Q: What does BEEF-vdW give for rhombohedral ScAuTe$_2$ (scandium gold telluride) (R$\bar{3}$m, #166)?
A: The unit-cell volume (hexagonal axes, 12 atoms) is 407.7 Å³.